BiLu3Se2 (P-3m1, #164) was studied in DFT-r2SCAN, where its volume equals 24.5 Å³ per atom.